Simulation summary

1. KTlB2Br8 [R-3]: r2SCAN+rVV10 shifted to the HSE06 gap ordinary refractive index at 589 nm 1.91, n_c(589 nm) 1.90